Q: What does HSE06 hybrid DFT give for ZrMnGe in I4/mmm?
A: The calculated energy band gap is 0.00 eV.

Q: What does r2SCAN meta-GGA give for Li2Sc2Pd2PbSn in P-4m2?
A: The calculated energy band gap is 0.42 eV.

Q: What does r2SCAN meta-GGA give for Ni3ZnB2 in C2/m?
A: The calculated energy band gap is 0.00 eV.

Task: estimate the HSE06 hybrid DFT result for C10H10AgClN4O4S in P21212.
Answer: calculated energy band gap 3.99 eV

Q: What does DFT (PBEsol) give for MgHfPtZn in P42/mmc (+3.6% biaxial strain parallel to (001))?
A: The calculated energy band gap is 0.00 eV.

Task: estimate the DFT (PBEsol) result for In2AlAs2Sb in I-4m2 (pressurized to 6 GPa).
Answer: calculated energy band gap 0.44 eV

Task: estimate the r2SCAN meta-GGA result for Ti2VCN2 in R3m.
Answer: calculated energy band gap 0.00 eV

Task: estimate the PBEsol0 result for GaAl3AsSb3 in R3m (+3% uniaxial strain along [1-100]).
Answer: calculated energy band gap 1.24 eV

Task: estimate the HSE06 hybrid DFT result for Sr4IrO6 in R-3c.
Answer: calculated energy band gap 1.11 eV

Q: What does HSE06 hybrid DFT give for K2HfSnTe4 in P2/m?
A: The calculated energy band gap is 0.37 eV.

Q: What does r²SCAN+rVV10 give for NbCoCu4 in F-43m?
A: The calculated energy band gap is 0.00 eV.

Task: estimate the HSE06 hybrid DFT result for NaLuMg6S8 in P-3m1.
Answer: calculated energy band gap 3.77 eV

Task: estimate the TASK result for tricalcium phosphate in R-3m.
Answer: calculated energy band gap 7.36 eV

Task: estimate the HSE06 hybrid DFT result for Na2CuHgF6 in P21/c.
Answer: calculated energy band gap 4.15 eV

Q: What does HSE06 hybrid DFT give for RbPo in Pbam?
A: The calculated energy band gap is 1.17 eV.

Q: What does MS-PBEl give for TaAl8 in I4/mmm?
A: The calculated energy band gap is 0.00 eV.

Q: What does HSE06 hybrid DFT give for the (11-20) surface of CaCdPH in P63mc (10.5 Å film)?
A: The calculated energy band gap is 2.07 eV.

Task: estimate the r2SCAN meta-GGA result for KSmS2 in R-3m (remark: 4f levels left out).
Answer: calculated energy band gap 2.64 eV

Q: What does HSE06 hybrid DFT give for Ba2STe in R-3m?
A: The calculated energy band gap is 2.26 eV.

Q: What does HSE06 hybrid DFT give for Mn3Se4 in P-1?
A: The calculated energy band gap is 0.00 eV.

Task: estimate the r²SCAN+U result for NaAg2CrCl6 in P21/c.
Answer: calculated energy band gap 1.90 eV

Q: What does DFT (PBEsol) give for MgY2Se4 in I-4 (on the lattice of MgIn2Se4)?
A: The calculated energy band gap is 2.06 eV.

Task: estimate the MS-PBEl result for TaVSi2As2 in P4mm.
Answer: calculated energy band gap 0.00 eV

Task: estimate the HSE06 hybrid DFT result for RbLiSiH6 in P312.
Answer: calculated energy band gap 3.15 eV

Task: estimate the r2SCAN meta-GGA result for Ni5Zn in Cmmm.
Answer: calculated energy band gap 0.00 eV

Q: What does HSE06 hybrid DFT give for Tl6WO12 in R-3?
A: The calculated energy band gap is 1.37 eV.

Task: estimate the HSE06 hybrid DFT result for SrCo2(AsO4)2 in R-3.
Answer: calculated energy band gap 3.75 eV

Task: estimate the HISS result for the (110) YAu4 surface in C2/m (slab thickness = 10.6 Å).
Answer: calculated energy band gap 0.00 eV

Task: estimate the HSE06 hybrid DFT result for Ca3Cd2Al in P4/mmm.
Answer: calculated energy band gap 0.00 eV

Task: estimate the r²SCAN+rVV10 result for Hf2CrZn in P4/mmm.
Answer: calculated energy band gap 0.00 eV

Q: What does HSE06 hybrid DFT give for Mg2Al4Si5O18 in P1?
A: The calculated energy band gap is 6.27 eV.

Task: estimate the r2SCAN meta-GGA result for Sr2LaPt in P4/nmm.
Answer: calculated energy band gap 0.00 eV